{"formula": "YP", "sg": "Fm-3m", "xc": "AM05", "volume of the conventional unit cell [Å³]": 176.4, "number of formula units Z": 4}
{"formula": "KNa2BN2", "sg": "I4/mmm", "xc": "PET-MAD-S 1.6 (machine-learned potential)", "volume of the conventional unit cell (12 atoms) [Å³]": 181.1, "volume per atom [Å³]": 15.09}